First-principles data

According to r²SCAN, the (111) surface of TbCoC2 [Amm2] (no spin) has a surface energy σ of 1.66 J/m^2.
At the HISS level, VFeSb [P6$_3$/mmc] (uniaxial strain ε = -3% along [1$\bar{1}$00]) shows a density of electronic states g(E) within roughly 0.2 eV on either side of the Fermi level of 0.385 states/eV per atom.
At the r²SCAN level, Ca$_3$Au$_4$Si$_2$ [C2/m] shows a width of the hyperbolic region of 0.00 eV and a mean imaginary dielectric constant ε₂ due to interband transitions at wavelengths of 800 to 2500 nm of 37.
At the r²SCAN level, monoclinic lithium metatitanate (300 K) shows an ω at 50% κ$_{ph}$ accumulation (100 nm grains) of 118 cm-1 and an ω at 90% κ$_{ph}$ accumulation (100 nm grains) of 298 cm-1.
At the r2SCAN+U level, CaV(PO$_4$)$_2$ [C2/m] shows an average QTAIM atomic volume of Ca of 12.5 Å³, an average QTAIM atomic volume of V of 6.8 Å³, an average QTAIM atomic volume of P of 2.8 Å³ and an average QTAIM atomic volume of O of 14.8 Å³.
According to r²SCAN, Pt$_{15}$AlSn$_4$ [P4/mmm] has an imaginary part of the dielectric constant due to interband transitions at 0.5 eV of 15, an imaginary part of the dielectric constant due to interband transitions at 0.75 eV of 13, an imaginary part of the dielectric constant due to interband transitions at 1 eV of 21, an imaginary part of the dielectric constant due to interband transitions at 1.25 eV of 30, an imaginary part of the dielectric constant due to interband transitions at 1.5 eV of 34 and an imaginary part of the dielectric constant due to interband transitions at 2 eV of 44.
At the r²SCAN level, Y$_6$Ru$_5$Cu [Immm] shows a mean imaginary dielectric constant ε₂ due to interband transitions at wavelengths of 800 to 2500 nm of 32.
At the HSE level, TiVI$_6$ [P$\bar{3}$1m] shows a largest sphere-integrated V moment magnitude of 2.51 μB.
At the r²SCAN level, PbIn2SnO6 [R-3] (at 3 GPa) (remark: doubtful) shows a hole eff. mass (directional harmonic avg.) of 1.339 mₑ.
According to RPBE, the (100) surface plane of Ni$_4$O$_3$ [Pm$\bar{3}$m] has a hydrogen adsorption energy calculated with the RPBE functional of -0.02 eV.
At the r2SCAN+rVV10, with independent particles level, SrPdSnSb [Cmcm] shows an extinction coefficient κ of the film at a wavelength of 365 nm of 1.96 and a thin-film refractive index (n) at λ = 365 nm of 1.89.
According to r²SCAN, Rh$_6$IrGa [P4/mmm] has a DOS(E$_F$) (with SOC) of 0.82 per eV per atom.